Computed values

With DFT-HSE06, we obtain for amorphous Si62Al31Y7 oxynitride with 26% N (remark: a learned potential made the glass) a calculated E_g (with band tails) of 4.616 eV.